Calculated properties

We ran PBEsol+DMFT on a (110)-oriented surface of ScNiCu in I4mm, No. 107 (film 6.8 angstroms in thickness) and found that its coefficient of the T-linear term in the electronic heat capacity is 5.010 mJ/(mol K²).